- Nb<sub>2</sub>Ta<sub>3</sub>TiC<sub>6</sub> (#156): vdW-DF3-opt2 unit cell volume (Z = 1) 131.4 Å³, volume per atom 10.95 Å³
- ZnCoRhTi (#216): r2SCAN+rVV10 unit cell volume 204.6 Å³, number of atoms in the cell 16
- Al<sub>7</sub>InP<sub>2</sub>As<sub>6</sub> (#6): DFT-r2SCAN unit cell volume 365.9 Å³, number of formula units Z 1
- BaRhO3 (C2/m): DFT-r2SCAN unit cell volume 838.2 Å³, number of atoms in the cell 60
- Sr3Au4Al2 (C2/m): DFT-r2SCAN unit cell volume 449.5 Å³, number of formula units Z 2
- CuRuTi<sub>2</sub> (#123): DFT-PBEsol unit cell volume (4 atoms) 56.15 Å³
- Zr<sub>3</sub>HfO<sub>8</sub> (#115): DFT-PBE unit cell volume 137.9 Å³, number of formula units Z 1
- Ga<sub>4</sub>Cu (#139): vdW-DF-cx unit cell volume (10 atoms) 168.4 Å³
- Sn<sub>2</sub>Au<sub>2</sub>NiIn (#71): DFT-PBE unit cell volume 244.1 Å³, number of atoms in the cell 12, volume per atom 20.34 Å³
- CuLi<sub>5</sub>Se<sub>3</sub> (#44): r2SCANh unit cell volume (Z = 2) 310.5 Å³
- Ga<sub>2</sub>Y (#191): WC unit cell volume (3 atoms) 60.82 Å³
- BaSrCa2O2S2 (P3m1): MACE-MPA-0 (machine-learned potential) unit cell volume (8 atoms) 201.4 Å³, volume per atom 25.17 Å³
- fcc nickel monohydride: MACE-MPA-0 (machine-learned potential) unit cell volume (Z = 4) 51.73 Å³
- Si<sub>3</sub>As<sub>4</sub> (#220): DFT-PBE unit cell volume (Z = 4) 607.5 Å³
- Sn<sub>2</sub>NaAs<sub>2</sub> (#166): r2SCAN+rVV10 unit cell volume (hexagonal axes, Z = 3) 381.8 Å³
- Li2O (Fm-3m): DFT-r2SCAN unit cell volume 95.64 Å³, number of atoms in the cell 12